DFT results

Compound  Space group  Theory  Cell volume [Å³]  Number of formula units Z
Mo3 Se8 W1  Pm  r2SCAN+D3(BJ)  252.0  1